- Zr3HfSiC2 [Cmcm]: MACE-MPA-0 (machine-learned potential) unit cell volume 445.0 Å³, number of formula units Z 4, volume per atom 15.89 Å³
- In2AlGaSb4 [P-42m]: GGA-PBEsol cell volume (8 atoms) 253.4 Å³, volume per atom 31.67 Å³
- PbV3 [Cmcm]: r²SCAN+rVV10 unit-cell volume (Z = 4) 252.1 Å³
- Bi2Sb2SeS3Te2 [Pm]: PBE+D3(BJ) unit cell volume 276.6 Å³, number of formula units Z 1
- HgLi2GeS2Te2 [C2]: GGA-PBEsol unit cell volume (Z = 2) 398.5 Å³
- cesium hexaiodostannate(IV) double perovskite: r²SCAN volume of the conventional unit cell (36 atoms) 1660 Å³
- Al2Ga5As3Sb4 [R3m]: SOGGA cell volume V (hexagonal axes) 1086 Å³, number of formula units Z 3
- WTi [Fd-3m]: r²SCAN+SOC volume of the conventional unit cell (Z = 8) 256.7 Å³
- In2AlNSb2 [I-4m2]: r²SCAN+SOC cell volume V 307.5 Å³, number of atoms in the cell 12
- Ga4P3Bi [I-42m]: r²SCAN volume of the conventional unit cell (16 atoms) 362.2 Å³, volume per atom 22.64 Å³
- GeBi2S4 [I-4m2]: GGA-PBEsol cell volume (Z = 2) 335.4 Å³, volume per atom 23.95 Å³
- RuYCa2O6 [C2/m]: r²SCAN (remark: not the ground state) cell volume V 259.3 Å³, number of formula units Z 2, volume per atom 12.97 Å³